Calculated properties

MgV4AlC2 (P-6m2), Ge substituting for Al, 1 in 4
functional: v2-sregTM
density of states within about 0.4 eV of the Fermi level: 0.647 states/eV per atom

Zr₅Te₄ (I4/m), N-for-Te substitution, substituted fraction x = 1/12
functional: r²SCAN
density of states within about 0.4 eV of the Fermi level: 0.618 states/eV per atom